Calculated properties

Tl$_2$CO$_3$ (C2/m); r2SCAN; a 12.55 Å; b-axis lattice constant 5.407 Å; cell length c 7.579 Å
V4MnFe3 (P4/mmm); r2SCAN; average net Bader charge per V atom 0.73 e; average net Bader charge per Mn atom -0.56 e; average net Bader charge per Fe atom -0.79 e
LaSe(100) (Fm$\bar{3}$m)/Cr$_2$O$_3$(10$\bar{1}$1) (R$\bar{3}$c) junction; r2SCAN+rVV10; d$_{min}$ (film–substrate) 2.13 Å; interface dipole (ID) -2.23 eV
CoFeSe4 (P2/m); r2SCAN+rVV10; stiffness matrix element C$_{11}$ 48.3 GPa; stiffness matrix element C$_{12}$ 32.0 GPa; stiffness matrix element C$_{13}$ 30.6 GPa; stiffness matrix element C$_{22}$ 132 GPa; stiffness matrix element C$_{23}$ 48.3 GPa; stiffness matrix element C$_{33}$ 121 GPa
AgZnGaS3 (Cm), Se substituting for S (next to 1 Ag, 1 Ga and 2 Zn), 1 in 18; HSE06; ΔE$_{sub}$ 0.23 eV
Sr$_2$MgIr$_3$Sn$_4$ (P$\bar{4}$m2); r2SCAN; average volume of strontium atoms by Bader partitioning 19.0 Å3; average volume of magnesium atoms by Bader partitioning 6.8 Å3; average volume of iridium atoms by Bader partitioning 29.2 Å3; average volume of tin atoms by Bader partitioning 24.8 Å3
Al$_2$O$_3$(100) (C2/m)/Ba$_2$MgWO$_6$(100) (Fm$\bar{3}$m) junction; r2SCAN+rVV10; work of separation 1.89 J m-2; d$_{min}$ (film–substrate) 1.97 Å; interface dipole (ID) 1.00 eV
CoSi (Pnma), (001)-plane biaxial strain: +1.2%; r2SCAN; frequency of the lowest Γ-point optical mode (negative values denote imaginary frequencies) 154.7 cm^-1
GaAl7N8 (Cm), holes; HSE06+SOC; thermopower S with 1e+18 carriers/cm³ at 900 K 751 μV/K; thermopower S with 1e+19 carriers/cm³ at 900 K 553 μV/K; thermopower S with 1e+20 carriers/cm³ at 900 K 359 μV/K; thermopower S with 1e+21 carriers/cm³ at 900 K 193 μV/K
Sr$_2$(OH)$_2$ICl (P3m1); r2SCAN; calculated E$_g$^dir (with SOC) 3.50 eV
Ba$_2$SnSb$_2$ (Cmc2$_1$); r2SCAN+rVV10 and r2SCAN; effective e$_{33}$ along the optimum direction 0.28 C m⁻²; effective d$_{33}$ along the optimum direction 7.5 pC/N; largest piezoelectric shear constant d 20.8 pC/N; hydrostatic piezoelectric strain coefficient (magnitude) 1.0 pC/N; maximum longitudinal piezoelectric voltage coefficient 46.6 mV m/N; maximum k_t² 1.0 %
Fe$_3$Al$_3$Ge$_2$ (P$\bar{1}$); PBEsol+DMFT at 600 K with a fixed double counting; share of the density of states projected onto magnetic ions at the poorer gap edge in dynamical mean-field theory (0 if there is no gap or a wide band sets it) 0.00 %; DMFT average long-lived local moment per Fe atom 0.50 μ_B
Sr$_3$Co$_2$O$_6$ (C2/c); r2SCAN+U; density of states effective mass for electrons 24 mₑ; N$_c$ at 300 K 3e+21 cm⁻³; separation between the lowest conduction band and the next one of the same spin 0.00 eV; hole effective mass m$_h$* 6.4 mₑ; hole DOS mass m$_{dh}$ 8.3 mₑ; effective DOS N$_v$ (T = 300 K) 6e+20 cm⁻³
KGaC$_2$O$_6$ (R$\bar{3}$); r2SCAN; volume per atom 11.9 Å³ per atom
YPdIn (P$\bar{6}$2m), (30$\bar{3}$2)-oriented surface; r2SCAN; E$_{surf}$ 1.19 J m-2
Rb2Na2SI2 (I4/mmm); r2SCAN+rVV10; electric field gradient (EFG) V$_{zz}$ at iodine nuclei 1.33 ×10²¹ V/m²; EFG asymmetry parameter η at the I site 0.00; magnitude of the I quadrupole coupling constant 22.2 MHz; highest I NQR frequency 6.66 MHz
ordered In$_{0.5}$Ga$_{1.5}$O$_3$ (P$\bar{1}$); r2SCAN; stiffness matrix element C$_{45}$ 0.7 GPa; stiffness matrix element C$_{46}$ 0.8 GPa; stiffness matrix element C$_{56}$ -11.2 GPa
Be$_2$InO$_2$(PO$_4$) (C2/c); r2SCAN; average volume of beryllium atoms by Bader partitioning 1.4 Å3; average volume of indium atoms by Bader partitioning 12.5 Å3; average volume of phosphorus atoms by Bader partitioning 2.8 Å3; average volume of oxygen atoms by Bader partitioning 15.6 Å3
Ca$_6$AlCr$_3$Si$_6$O$_{24}$ (C2/c); r2SCAN+U; spontaneous magnetization 0.082 T
ScGaAl$_2$N$_4$ (P$\bar{4}$2m); TASK; CBM effective mass 0.49 mₑ
Ca$_2$InAlO$_5$ (Cmc2$_1$); r2SCAN; stiffness matrix element C$_{44}$ 75.0 GPa; stiffness matrix element C$_{55}$ 57.2 GPa; stiffness matrix element C$_{66}$ 86.1 GPa
YPt$_4$Sn$_{12}$ (Im$\bar{3}$); r2SCAN; real part ε$_1$ of the complex permittivity for 633 nm light -1.1; Im(ε) at 633 nm 24
Ta$_3$Ru$_4$ (P$\bar{1}$), spin-unpolarized; r2SCAN; density 14.54 g/cm³; cohesive energy of the solid 7.41 eV per atom; N(E$_F$) 0.472 per eV per atom
NaAg$_2$YBr$_6$ (R3); r2SCAN+rVV10 shifted to the HSE06 gap; n$_o$(589 nm) 1.99; index of refraction for c-polarized light (589 nm) 2.00
RbCo(SO4)2 (P-1); r2SCAN+U; energy above the hull (EAH) 6 meV/atom; density 3.32 g/cm³
NiPtO$_3$ (R3c); HSE06; formation energy from the elements -0.85 eV per atom
Ag2Au9Sn (P4/mmm); r2SCAN; G 10.3 GPa; E 30.1 GPa; negative ratio of transverse to axial strain 0.46; density 16.2 g/cm³; B 129 GPa; elastic anisotropy (universal index) 0.18
Ta$_2$W$_4$Mo (Cm), (010)-oriented surface, d$_{slab}$ = 9.0 Å; r2SCAN+SOC; DOS near E$_F$ (about ±0.2 eV) 0.664 states/eV per atom
ordered Sb$_2$Te$_{1.5}$Se$_{1.5}$ (Cm); r2SCAN+rVV10; stiffness matrix element C$_{44}$ 32.7 GPa; stiffness matrix element C$_{55}$ 19.3 GPa; stiffness matrix element C$_{66}$ 15.7 GPa; stiffness matrix element C$_{15}$ -1.8 GPa; stiffness matrix element C$_{25}$ 8.7 GPa; stiffness matrix element C$_{35}$ -11.2 GPa
LiNaNb$_2$O$_6$ (Pmm2); MACE-MPA-0 (machine-learned potential); formation energy from the elements -2.59 eV per atom
RbAg(SeO4)2 (C2/m); HSE06; calculated E$_{gap}$ 2.13 eV
YKCs2Br6 (Fm-3m), (001)-plane biaxial strain: +3.6%; r2SCAN (remark: doubtful: the result may have an error that comes from the set-up or the analysis); CBM effective mass 0.87 mₑ